First-principles data

r2SCAN predicts that CaNi$_3$ [R-3m] has an E$_{form}$ of -0.12 eV per atom.

r2SCAN+rVV10 predicts that La$_2$TeI$_2$ [R-3m] has an E$_{form}$ of -1.70 eV per atom.